Simulation summary

Compound	Symmetry	Theory	Result
CrCo4Ni	P4/mmm	DFT-r2SCAN	electrons per atom (filled shells, Cr 3d) 5.3; band centre from the Fermi level (filled shells, Cr 3d) -2.18 eV; electrons per atom (filled shells, Co 3d) 7.7; band centre from the Fermi level (filled shells, Co 3d) -2.91 eV; electrons per atom (filled shells, Ni 3d) 8.8; band centre from the Fermi level (filled shells, Ni 3d) -2.44 eV
YPd5As2	Immm	DFT-r2SCAN	electrons per atom (filled shells, Y 4d) 1.9; band centre from the Fermi level (filled shells, Y 4d) -2.79 eV; electrons per atom (filled shells, Pd 4d) 9.2; band centre from the Fermi level (filled shells, Pd 4d) -3.15 eV; electrons per atom (filled shells, As 4s) 1.6; band centre from the Fermi level (filled shells, As 4s) -12.24 eV
Y2CoMnO6	P21/c	r2SCAN+U	electrons per atom (filled shells, O 2p) 5.0; band centre from the valence band top (filled shells, O 2p) -2.95 eV
BaAu2Zn	Pnma	DFT-r2SCAN	electrons per atom (filled shells, Ba 5p) 6.0; band centre from the Fermi level (filled shells, Ba 5p) -13.98 eV; electrons per atom (filled shells, Au 5d) 9.8; band centre from the Fermi level (filled shells, Au 5d) -4.63 eV; electrons per atom (filled shells, Zn 3d) 10; band centre from the Fermi level (filled shells, Zn 3d) -7.55 eV